Computed values

According to the study of a defect (r²SCAN, against HSE06's band edges), F on O's site in Li2SrO2 [Pnma] has a defect formation energy at mid-gap under the most favorable growth conditions of -0.50 eV.
According to isotropic Eliashberg theory in r²SCAN, Pd2PtTl [I4/mmm] has a r2SCAN-based critical temperature within the isotropic Migdal–Eliashberg formalism of 0.0 K.
According to GFN1-xTB (tight binding), Si7Ge3Sn4 [Imm2] has a V/N of 25.2 Å³/atom.
According to r²SCAN+U, MnVF6 [P-1] has a crystallographic density Dx of 3.44 g/cc and a formation energy with respect to competing phases of -35 meV/atom.
At the GGA-PBE level, CdFeTe2 [P-4m2] ((001) in-plane biaxial strain of +3%, no out-of-plane cell relaxation) shows an average nearest-neighbor distance of 2.733 Å, a shortest Te–neighbor distance in the first coordination shell of 2.673 Å and a d_max from Te to its first coordination shell of 2.913 Å.
At the GGA-PBE level, MoGeSi [I4mm] shows a V/N of 14.5 Å³/atom.
At the GGA-PBEsol level, TaWMoP3 [P3m1] shows a lowest zone-center optical phonon frequency (negative if imaginary) of 127.5 cm^-1, a basal-plane resistivity due to electron-phonon scattering at 300 K of 21.07 μΩ·cm, a c-axis resistivity due to electron-phonon scattering at 300 K of 13.48 μΩ·cm, an electron-phonon coupling strength λ of 0.319 and an electron mean free path at 300 K of 7.585 nm.
At the r²SCAN+rVV10 level, Sr3Al2As4 [C2/c] shows a crystallographic density Dx of 4.27 g/cc, a formation energy with respect to competing phases of -42 meV/atom and a cohesive energy per atom of 4.01 eV per atom. As measured, it has a density of 4.259 g/cm³ (monoclinic, 200 K, from X-ray cell).